Simulation summary

formula  symmetry  theory  result
cubic K  Im-3m, no. 229  PET-OMAD-S (machine-learned potential)  volume of the conventional unit cell (2 atoms) 141.1 Å³
Ga5AlN2P4  P3m1  PET-OMat-S (machine-learned potential)  volume of the conventional unit cell (12 atoms) 212.8 Å³
LiMg6CrO8  P4/mmm  PBE+U  volume of the conventional unit cell 150.2 Å³; number of formula units Z 1
ThCuBeSi2  I-4m2  r2SCAN+rVV10  volume of the conventional unit cell (10 atoms) 159.8 Å³
hexagonal TiTaMoB6  P-6m2, no. 187  DFT (r2SCAN)  volume of the conventional unit cell (9 atoms) 78.93 Å³; volume per atom 8.770 Å³
monoclinic BaHf(AsO4)2  C2/m, no. 12  DFT (r2SCAN)  volume of the conventional unit cell (24 atoms) 381.4 Å³
V3Se  I-42m  r2SCAN+D3(BJ)-ATM  volume of the conventional unit cell (Z = 8) 431.1 Å³
cubic MnAu2Ga  Fm-3m, no. 225  HSEsol  volume of the conventional unit cell 259.4 Å³; number of formula units Z 4
cubic Zn4OTe3  P-43m, no. 215  DFT (PBEsol)  volume of the conventional unit cell 184.4 Å³; number of atoms in the cell 8
tetragonal Rb2Mg2AsSb  P4mm, no. 99  PET-MAD-S 1.6 (machine-learned potential)  volume of the conventional unit cell 186.8 Å³; number of formula units Z 1
trigonal LuF3  P-3m1, no. 164  WC  volume of the conventional unit cell (4 atoms) 55.48 Å³
cubic AlVO4  Fd-3m, no. 227  hybrid DFT (HSE06)  volume of the conventional unit cell 520.9 Å³; number of atoms in the cell 48
La2Ni4AuGe3  P-4m2  DFT (r2SCAN)  volume of the conventional unit cell (10 atoms) 174.9 Å³; volume per atom 17.49 Å³
hexagonal NiGa  P6/mmm, no. 191  DFT (r2SCAN)  volume of the conventional unit cell 83.28 Å³; number of formula units Z 3
C15 HfFe2  -  DFT (r2SCAN)  volume of the conventional unit cell 347.5 Å³; number of atoms in the cell 24; volume per atom 14.48 Å³
trigonal Al3As2Sb  P-3m1, no. 164  DFT (PBEsol)  volume of the conventional unit cell (6 atoms) 118.6 Å³; volume per atom 19.76 Å³
orthorhombic CuPt4  Fmmm, no. 69  MACE-MPA-0 (machine-learned potential)  volume of the conventional unit cell (20 atoms) 299.4 Å³; volume per atom 14.97 Å³
tetragonal NbNi3Al2  P4/mmm, no. 123  DFT (r2SCAN)  volume of the conventional unit cell (6 atoms) 74.94 Å³; volume per atom 12.49 Å³
trigonal InNbSeS  P3m1, no. 156  DFT (r2SCAN)  volume of the conventional unit cell (4 atoms) 89.44 Å³
V5Ru2Pt3  P4/mmm  DFT (r2SCAN)  volume of the conventional unit cell (Z = 1) 146.3 Å³
monoclinic HfSnS3Se  Cm, no. 8  DFT-LDA  volume of the conventional unit cell 267.1 Å³; number of formula units Z 2
monoclinic IrPt3Si4  Pm, no. 6  DFT (PBE)  volume of the conventional unit cell (8 atoms) 120.8 Å³
Cs2LiAgBr2Cl2  Pmm2  DFT (r2SCAN)  volume of the conventional unit cell 260.0 Å³; number of atoms in the cell 8
WPt5  Amm2  DFT (PBEsol)  volume of the conventional unit cell 181.1 Å³; number of formula units Z 2; volume per atom 15.09 Å³